Calculated properties

- In3Al5O12 (Ia-3d), (110) surface: r²SCAN surface energy σ 2.07 J m-2
- CuMn5S8 (F-43m, no. 216): r²SCAN Cu 3d PDOS at EF (states/eV/Cu atom) 0.25, Mn 3d PDOS at EF (states/eV/Mn atom) 0.43, S 3p PDOS at EF (states/eV/S atom) 0.39
- layered perovskite strontium orthotitanate, nitrogen substitutional on oxygen, crystallographic site 4c, frac. coords. [0, 0.5, 0]: r2SCAN with HSE06 band edges (remark: further charges may be stable) zero-phonon line (ZPL) for electron capture at q = 0 1.88 eV
- K3CeY2S6 (C2/m): r2SCAN+rVV10 volume magnetization μ0M 0.037 T
- Au2ZnSiTe4 (I-4, no. 82): HSE min. optical phonon freq. at Γ (imag. as negative) 21.77 cm⁻¹
- Sc3AsP2 (P-3m1, no. 164): r²SCAN ⟨V_Bader⟩(Sc) 10.7 Å³, ⟨V_Bader⟩(As) 29.0 Å³, ⟨V_Bader⟩(P) 27.5 Å³
- Zr2GaGe (P2_1/m, no. 11): r²SCAN ⟨V_Bader⟩(Zr) 16.0 Å³, ⟨V_Bader⟩(Ga) 20.9 Å³, ⟨V_Bader⟩(Ge) 22.8 Å³
- In3Ga5Se5S3 (P3m1, no. 156): HSE06+D3(BJ) min. optical phonon freq. at Γ (imag. as negative) 15.61 cm⁻¹